C₁₆H₁₇NO₅S (space group P-1, #2) by r²SCAN+rVV10 → number of electrons in occupied 2p states per N atom 3.4, nitrogen 2p band centre (filled states only, valence band top at zero) -3.25 eV, number of electrons in occupied 3p states per S atom 2.7, sulfur 3p band centre (filled states only, valence band top at zero) -4.99 eV
La₄AuSe₂S (space group P2/m, #10) by r²SCAN+rVV10 → number of electrons in occupied 4p states per Se atom 4.4, occupied Se 4p band center relative to the Fermi level -4.12 eV, number of electrons in occupied 3p states per S atom 4.5, occupied S 3p band center relative to the Fermi level -4.35 eV
Mn3CrP6Te2O24 (space group P1) by r²SCAN+U → number of electrons in occupied 3d states per Mn atom 5.1, manganese 3d band centre (filled states only, valence band top at zero) -2.83 eV, number of electrons in occupied 3d states per Cr atom 4.0, chromium 3d band centre (filled states only, valence band top at zero) -2.36 eV, number of electrons in occupied 3p states per P atom 1.0, phosphorus 3p band centre (filled states only, valence band top at zero) -6.10 eV
KPdRhF₆ (space group Imma, #74) by r²SCAN → number of electrons in occupied 2p states per F atom 5.6, fluorine 2p band centre (filled states only, valence band top at zero) -4.56 eV
ZrTiSe₃ (space group C2/m, #12) by r²SCAN → number of electrons in occupied 4d states per Zr atom 2.9, number of electrons in occupied 3d states per Ti atom 2.8, occupied Ti 3d band center relative to the Fermi level -2.40 eV, number of electrons in occupied 4p states per Se atom 4.6, occupied Se 4p band center relative to the Fermi level -3.94 eV
GdZrSb (space group I4/mmm, #139) by r²SCAN+rVV10 → number of electrons in occupied 5s states per Sb atom 1.4, occupied Sb 5s band center relative to the Fermi level -10.01 eV, number of electrons in occupied 5p states per Sb atom 3.7, occupied Sb 5p band center relative to the Fermi level -3.31 eV
Cu₃(TeO₃)₂Cl₂ (space group C2/m, #12) by r²SCAN+U+rVV10 → number of electrons in occupied 3p states per Cl atom 5.6, chlorine 3p band centre (filled states only, valence band top at zero) -1.81 eV, number of electrons in occupied 2p states per O atom 5.1, oxygen 2p band centre (filled states only, valence band top at zero) -3.16 eV
SrRhGa₁₁ (space group C2/m, #12) by r²SCAN → number of electrons in occupied 4d states per Rh atom 8.4, occupied Rh 4d band center relative to the Fermi level -2.90 eV, number of electrons in occupied 4s states per Ga atom 1.1, occupied Ga 4s band center relative to the Fermi level -5.83 eV, number of electrons in occupied 4p states per Ga atom 2.0, occupied Ga 4p band center relative to the Fermi level -4.05 eV
CH4NaO7P2Sm (space group P21/c) by r²SCAN+rVV10 → number of electrons in occupied 3p states per P atom 1.2, phosphorus 3p band centre (filled states only, valence band top at zero) -4.72 eV, number of electrons in occupied 2p states per O atom 5.0, oxygen 2p band centre (filled states only, valence band top at zero) -2.56 eV
CrN (space group P-6m2, #187) by r²SCAN → number of electrons in occupied 3d states per Cr atom 4.5, occupied Cr 3d band center relative to the Fermi level -3.30 eV, number of electrons in occupied 2p states per N atom 4.1, occupied N 2p band center relative to the Fermi level -5.52 eV
Cs3CdH5 (space group I4/mcm) by r²SCAN → number of electrons in occupied 5p states per Cs atom 6.0, cesium 5p band centre (filled states only, valence band top at zero) -8.60 eV, number of electrons in occupied 4d states per Cd atom 10, cadmium 4d band centre (filled states only, valence band top at zero) -7.70 eV, number of electrons in occupied 1s states per H atom 1.6, hydrogen 1s band centre (filled states only, valence band top at zero) -1.77 eV
NaGa₄ (space group I4/mmm, #139) by r²SCAN → number of electrons in occupied 4s states per Ga atom 1.1, occupied Ga 4s band center relative to the Fermi level -6.47 eV, number of electrons in occupied 4p states per Ga atom 2.1, occupied Ga 4p band center relative to the Fermi level -3.48 eV
MgAuGa (space group P-62m, #189) by r²SCAN → number of electrons in occupied 5d states per Au atom 9.6, occupied Au 5d band center relative to the Fermi level -5.47 eV, number of electrons in occupied 4s states per Ga atom 1.5, occupied Ga 4s band center relative to the Fermi level -6.42 eV, number of electrons in occupied 4p states per Ga atom 2.8, occupied Ga 4p band center relative to the Fermi level -3.47 eV
SrPdGaGe₂ (space group I-4m2, #119) by r²SCAN → number of electrons in occupied 4s states per Ge atom 1.4, occupied Ge 4s band center relative to the Fermi level -9.06 eV, number of electrons in occupied 4p states per Ge atom 3.1, occupied Ge 4p band center relative to the Fermi level -3.38 eV
Ti₂Nb₃Zn₂ (space group C2/m, #12) by r²SCAN → number of electrons in occupied 3d states per Ti atom 3.0, occupied Ti 3d band center relative to the Fermi level -1.34 eV, number of electrons in occupied 4d states per Nb atom 4.4, occupied Nb 4d band center relative to the Fermi level -1.72 eV, number of electrons in occupied 3d states per Zn atom 9.9, occupied Zn 3d band center relative to the Fermi level -7.34 eV
Pd6SiSb2 (space group P-62m) by r²SCAN → number of electrons in occupied 5p states per Sb atom 3.3, occupied Sb 5p band center relative to the Fermi level -4.53 eV
Y(SeO₃)F (space group P-1, #2) by r²SCAN → number of electrons in occupied 4d states per Y atom 1.1, yttrium 4d band centre (filled states only, valence band top at zero) -3.50 eV, number of electrons in occupied 4p states per Se atom 2.1, selenium 4p band centre (filled states only, valence band top at zero) -4.69 eV, number of electrons in occupied 2p states per O atom 4.9, oxygen 2p band centre (filled states only, valence band top at zero) -2.51 eV
CsLiGeP2 (space group C2/m) by r²SCAN+rVV10 → number of electrons in occupied 5p states per Cs atom 5.9, cesium 5p band centre (filled states only, valence band top at zero) -9.56 eV, number of electrons in occupied 4s states per Ge atom 1.3, germanium 4s band centre (filled states only, valence band top at zero) -9.80 eV, number of electrons in occupied 4p states per Ge atom 2.4, number of electrons in occupied 3p states per P atom 4.1
RbTlMgI₄ (space group P2₁/m, #11) by r²SCAN+rVV10 → number of electrons in occupied 4p states per Rb atom 6.0, rubidium 4p band centre (filled states only, valence band top at zero) -10.02 eV, number of electrons in occupied 6s states per Tl atom 2.0, thallium 6s band centre (filled states only, valence band top at zero) -3.77 eV, number of electrons in occupied 6p states per Tl atom 0.9, number of electrons in occupied 5p states per I atom 5.6
Rb3Mn2PaO8 (space group C2) by r²SCAN+U → number of electrons in occupied 5f states per Pa atom 1.5, protactinium 5f band centre (filled states only, valence band top at zero) -3.16 eV, number of electrons in occupied 2p states per O atom 4.9, oxygen 2p band centre (filled states only, valence band top at zero) -3.31 eV
Lu(OH)2Cl (space group Pnma) by r²SCAN+rVV10 → number of electrons in occupied 1s states per H atom 0.3, hydrogen 1s band centre (filled states only, valence band top at zero) -5.71 eV, number of electrons in occupied 3p states per Cl atom 5.5, chlorine 3p band centre (filled states only, valence band top at zero) -1.50 eV
Y3AgCd3Ga2 (space group P-62m) by r²SCAN → number of electrons in occupied 4d states per Y atom 2.2, occupied Y 4d band center relative to the Fermi level -1.74 eV, number of electrons in occupied 4d states per Ag atom 9.8, occupied Ag 4d band center relative to the Fermi level -5.15 eV, number of electrons in occupied 4d states per Cd atom 9.9, occupied Cd 4d band center relative to the Fermi level -8.97 eV
Ca₄Cu₅P₆ (space group Cmcm, #63) by r²SCAN → number of electrons in occupied 3d states per Cu atom 9.7, occupied Cu 3d band center relative to the Fermi level -3.10 eV, number of electrons in occupied 3p states per P atom 4.4, occupied P 3p band center relative to the Fermi level -3.08 eV
CsRb2SbBr6 (space group P21/c) by r²SCAN+rVV10 → number of electrons in occupied 5p states per Sb atom 2.1, number of electrons in occupied 4p states per Br atom 5.6, bromine 4p band centre (filled states only, valence band top at zero) -1.64 eV
Rh₅Sn (space group Cmmm, #65) by r²SCAN → number of electrons in occupied 4d states per Rh atom 8.2, occupied Rh 4d band center relative to the Fermi level -2.77 eV, number of electrons in occupied 5s states per Sn atom 1.3, occupied Sn 5s band center relative to the Fermi level -8.67 eV, number of electrons in occupied 5p states per Sn atom 2.6, occupied Sn 5p band center relative to the Fermi level -4.44 eV
Y₂IrAl₈ (space group P4/mmm, #123) by r²SCAN → number of electrons in occupied 4d states per Y atom 2.7, occupied Y 4d band center relative to the Fermi level -2.58 eV, number of electrons in occupied 5d states per Ir atom 8.2, occupied Ir 5d band center relative to the Fermi level -3.78 eV, number of electrons in occupied 3p states per Al atom 2.0, occupied Al 3p band center relative to the Fermi level -3.46 eV
(NH₄)₂C₈O₄F₄ (space group C2/m, #12) by r²SCAN+rVV10 → number of electrons in occupied 2p states per N atom 4.2, nitrogen 2p band centre (filled states only, valence band top at zero) -7.13 eV, number of electrons in occupied 2p states per F atom 5.3, fluorine 2p band centre (filled states only, valence band top at zero) -5.86 eV
Sr₂FeHfO₆ (space group P4/mmm, #123) by r²SCAN+U → number of electrons in occupied 3d states per Fe atom 5.6, occupied Fe 3d band center relative to the Fermi level -6.26 eV, number of electrons in occupied 5d states per Hf atom 1.8, occupied Hf 5d band center relative to the Fermi level -3.75 eV, number of electrons in occupied 2p states per O atom 5.1, occupied O 2p band center relative to the Fermi level -2.62 eV
LaY3Mg (space group C2/m) by r²SCAN → number of electrons in occupied 5d states per La atom 2.5, occupied La 5d band center relative to the Fermi level -1.08 eV, number of electrons in occupied 4f states per La atom 0.1, occupied La 4f band center relative to the Fermi level -0.58 eV, number of electrons in occupied 4d states per Y atom 2.1, occupied Y 4d band center relative to the Fermi level -0.95 eV
Fe₂MnGa (space group I4/mmm, #139) by r²SCAN → number of electrons in occupied 3d states per Fe atom 6.8, occupied Fe 3d band center relative to the Fermi level -2.68 eV, number of electrons in occupied 3d states per Mn atom 5.7, occupied Mn 3d band center relative to the Fermi level -2.93 eV, number of electrons in occupied 4s states per Ga atom 1.3, occupied Ga 4s band center relative to the Fermi level -7.61 eV
ScNbCoRu (space group F-43m, #216) by r²SCAN → number of electrons in occupied 3d states per Sc atom 1.9, occupied Sc 3d band center relative to the Fermi level -2.43 eV, number of electrons in occupied 4d states per Nb atom 4.2, occupied Nb 4d band center relative to the Fermi level -2.65 eV, number of electrons in occupied 3d states per Co atom 7.8, occupied Co 3d band center relative to the Fermi level -2.30 eV
Ba2UO2(PO4)2 (space group C2/m) by r²SCAN → number of electrons in occupied 5p states per Ba atom 6.0, barium 5p band centre (filled states only, valence band top at zero) -10.17 eV, number of electrons in occupied 6d states per U atom 1.7, uranium 6d band centre (filled states only, valence band top at zero) -3.49 eV, number of electrons in occupied 5f states per U atom 2.6, uranium 5f band centre (filled states only, valence band top at zero) -1.71 eV